Computed values

Zr2Ni2Cu2GaAl (P-4m2) by r²SCAN => field gradient Vzz (Al) -0.06 ×10²¹ V/m², field gradient's asymmetry (Al) 0.00, quadrupole coupling size (Al) 0.223 MHz, highest NQR line (Al) 0.067 MHz
Fe3RhAs8 (P2/m, no. 10) by r²SCAN => field gradient Vzz (Rh) 7.86 ×10²¹ V/m², field gradient's asymmetry (Rh) 0.85